r²SCAN+rVV10 predicts that a film of cubic ZrN(100) on cubic CoSi2(111), fit 2 has a work of separation of 2.53 J/m², a shortest distance across of 2.12 Å and a contact potential of -3.08 eV. r²SCAN+rVV10 gives the Pb(001)/B-terminated aluminium diboride-structured NbB2(0001) interface a work of separation of 1.53 J/m², a work of adhesion (at most twice the metal's surface energy) of 0.93 J/m², a contact angle of 0 degrees and a spacing of 2.45 Å.